| Crystal | Symmetry | Theory | Result |
|---|---|---|---|
| CaMgGeO4 | Pnma | Boltzmann equation in the hybrid HSE06 | coherence fraction κ_C/κ_L at 300 K (HSE06, BTE) 6.36 %; anisotropy factor κ_lat(max)/κ_lat(min) at T = 300 K from the BTE with the HSE06 hybrid functional 1.54; lowest directional lattice thermal conductivity at 300 K from the Boltzmann transport equation with HSE06 4.53 W/m-K; mode-averaged phonon linewidth normalized by frequency at 300 K with the HSE06 hybrid functional 1.8 %; directionally averaged HSE06 κ_L at 300 K 6.01 W/m-K |
| monoclinic MoTe2O7 | #14 | Boltzmann equation in the hybrid HSE06 | coherence fraction κ_C/κ_L at 300 K (HSE06, BTE) 26.73 %; anisotropy factor κ_lat(max)/κ_lat(min) at T = 300 K from the BTE with the HSE06 hybrid functional 1.35; smallest eigenvalue of the HSE06 κ_l tensor at 300 K 1.19 W/m-K; phonon ⟨Γ/ω⟩ at 300 K (HSE06, BTE) 3.58 %; HSE06-BTE ⟨κ_l⟩ at 300 K 1.34 W/m-K |